First-principles data

We ran DFT-r2SCAN on Ti3NbAl2C2 (space group No. 156) and found that its mean Bader basin volume (Ti) is 10.0 Å³, its mean Bader basin volume (Nb) is 14.6 Å³, its mean Bader basin volume (Al) is 21.3 Å³ and its mean Bader basin volume (C) is 12.4 Å³.
When electron carriers in lucabindiite (KAs4O6Cl) is calculated with HSE06 + spin-orbit coupling, the highest power factor over relaxation time (300 K) is 11 ×10¹⁰ W/(m K² s), the highest power factor over relaxation time (600 K) is 33 ×10¹⁰ W/(m K² s) and the highest power factor over relaxation time (900 K) is 51 ×10¹⁰ W/(m K² s).
We ran B1WC on Rb4ZnSb2 (space group No. 166) and found that its volume is 46 Å³ per atom.
We ran r²SCAN+rVV10 with HSE06 band edges on rhombohedral AlF3(0001) on orthorhombic PtF4(100) and found that its valence offset (film less substrate) is -2.34 eV and its conduction offset (film less substrate) is 5.10 eV.